{"formula": "NiPtMoW", "sg": "#47", "xc": "DFT (r2SCAN)", "volume of the conventional unit cell [Å³]": 56.67, "number of formula units Z": 1}
{"formula": "MoTiC", "sg": "#119", "xc": "DFT-PBE", "volume of the conventional unit cell [Å³]": 156.2, "number of atoms in the cell": 12, "volume per atom [Å³]": 13.01}
{"formula": "NaRb2TeH", "sg": "#123", "xc": "PET-OMat-S (machine-learned potential)", "volume of the conventional unit cell [Å³]": 160.8, "number of formula units Z": 1}
{"formula": "Ru2NdB2", "sg": "#70", "xc": "DFT-PBE", "volume of the conventional unit cell [Å³]": 597.6, "number of formula units Z": 8}
{"formula": "Li3Nb3Fe2OsSn3", "sg": "Imm2", "xc": "DFT (r2SCAN)", "volume of the conventional unit cell (Z = 2) [Å³]": 356.7, "volume per atom [Å³]": 14.86}
{"formula": "NbLi4O5", "sg": "#15", "xc": "DFT (r2SCAN)", "volume of the conventional unit cell [Å³]": 370.0, "number of formula units Z": 4}
{"formula": "Sn2CdI6", "sg": "#12", "xc": "r²SCAN+rVV10", "volume of the conventional unit cell (18 atoms) [Å³]": 703.3}
{"formula": "CoP2O6", "sg": "#15", "xc": "MACE-MPA-0 (machine-learned potential)", "volume of the conventional unit cell (36 atoms) [Å³]": 430.6, "volume per atom [Å³]": 11.96}
{"formula": "SnCr12Si3", "sg": "#202", "xc": "MACE-MPA-0 (machine-learned potential)", "volume of the conventional unit cell [Å³]": 762.2, "number of atoms in the cell": 64}
{"formula": "CdI2", "sg": "#166", "xc": "PBE+D3", "volume of the conventional unit cell (hexagonal axes, Z = 3) [Å³]": 331.7, "volume per atom [Å³]": 36.86}
{"formula": "BeCrVB2", "sg": "#136", "xc": "DFT (r2SCAN)", "volume of the conventional unit cell (Z = 4) [Å³]": 174.0}
{"formula": "WC-type NbN", "xc": "DFT (r2SCAN)", "volume of the conventional unit cell (2 atoms) [Å³]": 22.17}